Computed values

Formula & Symmetry & Method & Result \\
\hline
CuSbAsO6 & C2/c & r2SCAN+U & magnitude of e²qQ/h at the Sb site 124 MHz; highest pure quadrupole resonance frequency of antimony 33.4 MHz; Vzz at the As nucleus 5.64 ×10²¹ V/m²; ηQ(As) 0.26; magnitude of e²qQ/h at the As site 42.4 MHz; highest pure quadrupole resonance frequency of arsenic 21.4 MHz \\
ZnBi2O6 & P-31m & DFT (r2SCAN) & magnitude of e²qQ/h at the Zn site 2.35 MHz; highest pure quadrupole resonance frequency of zinc 0.705 MHz; Vzz at the O nucleus -13.4 ×10²¹ V/m²; ηQ(O) 0.20; magnitude of e²qQ/h at the O site 8.31 MHz; highest pure quadrupole resonance frequency of oxygen 2.47 MHz \\
Ba3NaO2 & Cmcm & r2SCAN+rVV10 & magnitude of e²qQ/h at the O site 0.744 MHz; highest pure quadrupole resonance frequency of oxygen 0.217 MHz \\
Ga4Ag8La & I4/mmm & DFT (r2SCAN) & magnitude of e²qQ/h at the Ga site 12.9 MHz; highest pure quadrupole resonance frequency of gallium 6.46 MHz \\